{"compound": "amorphous hafnium aluminum lanthanum oxide (Hf0.74Al0.18La0.08O1.87)", "method": "r2SCAN+rVV10", "remark": "a learned potential made the glass", "material density [g/cm3]": 8.36}